{"formula": "CsMn4AsSe3", "sg": "#38", "xc": "DFT-HSE06", "enthalpy of formation [eV atom⁻¹]": -0.99}
{"formula": "BeB2Te4", "sg": "#82", "xc": "r²SCAN+rVV10", "enthalpy of formation [eV atom⁻¹]": 0.06}
{"formula": "ZrReSi", "sg": "P-62m", "xc": "DFT-PBE", "enthalpy of formation [eV atom⁻¹]": -0.77}
{"formula": "NaPd3H2", "sg": "#164", "xc": "r²SCAN+rVV10", "enthalpy of formation [eV atom⁻¹]": -0.10}